Computed values

## CuBe₃ (space group Fm3̄m)
r²SCAN+rVV10 results
net moment: 0.00 μB/formula unit

## LuNiGe₂ (space group Immm)
PBE results
net magnetic moment: 0.00 μB/formula unit

## ZnBe₂S₃ (space group Cc)
r²SCAN+rVV10 results
net magnetic moment: 0.00 μB/formula unit

## Cu₄VCl₆F (space group Cm)
r²SCAN+U results
M_tot: 0.00 μB per formula unit

## Ca₅MnSe₆ (space group C2/m)
r²SCAN+rVV10 results
magnetic moment: 0.00 μB per formula unit

## Cs₃Cu₂Br₅ (space group P2₁/m)
r²SCAN+rVV10 results
total magnetic moment per formula unit: 0.00 μB

## FeGaZn (space group Pmmm)
rMS-RPBEl results
remark: another spin order may be lower
M_tot: 1.46 μB per formula unit

## In₂Hf₃S₆ (space group P3̄1m)
r2SCAN results
magnetic moment per formula unit: 0.00 μB

## YIr₂P₂ (space group I4/mmm)
PBE results
total magnetic moment: 0.00 μB per formula unit

## Se6Br2 (space group C2)
r²SCAN+rVV10 results
magnetic moment: 0.00 μB per formula unit

## La₂SnO₅ (space group C2/c)
r²SCAN+rVV10 results
total magnetic moment per formula unit: 0.00 μB

## VMo₂TaTe₈ (space group P3m1)
LDA results
remark: another spin order may be lower
magnetic moment: 0.79 μB per formula unit

## Ho₂PtGe₆ (space group Cmce)
r2SCAN results
remark: 4f moments left out
M_tot per f.u.: 0.00 μ_B

## BaSb₂Te₄ (space group P2₁/c)
HSEsol results
net moment per formula unit: 0.00 μB

## CoBC (space group P6̄m2)
r2SCAN results
remark: another spin order may be lower
net moment per formula unit: 1.89 μB

## Fe₃AlO₆ (space group R3)
HSE06 results
total magnetic moment: 5.0 μB per formula unit

## CaBi2 (space group C2/m)
r²SCAN+rVV10 results
net moment per formula unit: 0.00 μB

## Cd₃TeO₅ (space group P2₁/c)
r²SCAN+rVV10 results
net magnetic moment: 0.00 μB per formula unit

## Gd₃MgN (space group Pm3̄m)
r2SCAN results
net moment: 22.69 μB/formula unit

## WB₂ (space group R3̄m)
r2SCAN results
magnetic moment: 0.00 μB/formula unit

## ZnScGaO₄ (space group R3m)
r²SCAN+rVV10 results
total magnetic moment: 0.00 μB/formula unit

## Y₅CdSi₆Te₁₈ (space group P321)
r²SCAN+rVV10 results
remark: the magnetic order is undecided
total spin moment: 0.96 μB/formula unit

## Rh₂CuH₂ (space group I4/mmm)
r2SCAN results
magnetic moment per formula unit: 0.82 μB

## TaNiPd₆ (space group I4/mmm)
r2SCAN results
total spin moment per formula unit: 0.00 μB

## In24ReAs7Se24 (space group P1)
r²SCAN+rVV10 results
remark: the magnetic order is undecided
magnetic moment per formula unit: 2.00 μB

## BaLaScZrO₆ (space group R3)
r2SCAN results
total magnetic moment: 0.00 μB per formula unit

## (OF₂)(SF₆) (space group Cc)
r²SCAN+rVV10 results
magnetic moment: 0.00 μB per formula unit

## CoAuAl (space group P3m1)
PBE results
remark: another spin order may be lower
total magnetic moment: 0.90 μB/formula unit

## BaSrCaFeO6 (space group I-4m2)
PBEsol results
remark: another spin order may be lower
total magnetic moment per formula unit: 4.0 μB

## Li₃VS₄ (space group P4̄3m)
r²SCAN+rVV10 results
net moment per formula unit: 0.00 μB

## PbBiO2Cl (space group Cmcm)
HSE06 results
net moment per formula unit: 0.00 μB

## Ga₂MoO₆ (space group Pbcn)
r²SCAN+rVV10 results
net magnetic moment: 0.00 μB per formula unit